Simulation summary

- Sc₃Zn₂Ga in No. 123: r2SCAN meta-GGA cell volume (Z = 1) 111.0 Å³
- KGa6 in Pm-3m: DFT (PBEsol) cell volume (Z = 1) 215.3 Å³
- YGe₂ in No. 63: r2SCAN meta-GGA cell volume 257.3 Å³, number of atoms in the cell 12
- V₆Cr₂Mo₃In in No. 71: DFT (PBEsol) cell volume 329.3 Å³, number of formula units Z 2
- YNi₄Sn in No. 65: DFT-LDA cell volume 171.8 Å³, number of atoms in the cell 12
- TiTaN2 in I41/amd: r2SCAN meta-GGA cell volume 161.3 Å³, number of atoms in the cell 16, volume per atom 10.08 Å³
- Sc₅Ag₄Si in No. 123: HSE06 hybrid DFT cell volume (10 atoms) 197.5 Å³
- VCr3As4 in P2/m: r2SCAN meta-GGA cell volume (Z = 1) 134.0 Å³
- OsRuP₄ in No. 14: PET-OMat-S (machine-learned potential) cell volume (12 atoms) 178.3 Å³
- Al₅P₂AsSb₂ in No. 9: DFT (PBEsol) (remark: doubtful: it relaxed to a cell whose proportions differ from the given one's by over 8%) cell volume (40 atoms) 964.7 Å³
- MgCd₂STe₂ in No. 156: DFT (PBEsol) cell volume (6 atoms) 183.1 Å³
- CuAu-I GaAlAs₂: DFT-LDA cell volume 90.23 Å³, number of formula units Z 1
- LiLaGeP2 in Pmmm: PET-OMat-S (machine-learned potential) cell volume (5 atoms) 97.13 Å³
- Ti₃MoWAl in No. 139: OFR2 cell volume 379.7 Å³, number of formula units Z 4, volume per atom 15.82 Å³
- Pd3Cu2 in C2/m: DFT (PBEsol) cell volume (Z = 2) 134.1 Å³
- zinc-blende CdTe in F-43m: DFT (PBEsol) cell volume (Z = 4) 273.7 Å³, volume per atom 34.21 Å³
- Ba₂SrAl₃Ge₃H₃ in No. 146: PET-OMAD-S (machine-learned potential) cell volume (hexagonal axes) 723.7 Å³, number of formula units Z 3
- Sc₂CO in No. 166: MACE-MPA-0 (machine-learned potential) cell volume (hexagonal axes) 145.4 Å³, number of formula units Z 3, volume per atom 12.11 Å³
- SrPb₄Se₅ in No. 71: PET-OMat-S (machine-learned potential) cell volume (Z = 2) 606.7 Å³
- MgHgSe2 in P-4m2: PBEsol+D3(BJ) cell volume 109.2 Å³, number of atoms in the cell 4
- Mg2Pd4CuSb in R-3m: r2SCAN meta-GGA cell volume (hexagonal axes) 375.6 Å³, number of formula units Z 3
- BeAg₂GeTe₄ in No. 121: DFT (PBEsol) cell volume (Z = 2) 448.2 Å³
- tellurantimony (Sb₂Te₃): r2SCAN+D4 cell volume (hexagonal axes) 496.1 Å³, number of formula units Z 3
- Ti₄SiC₂Sb in No. 187: DFT (PBEsol) cell volume (Z = 1) 108.4 Å³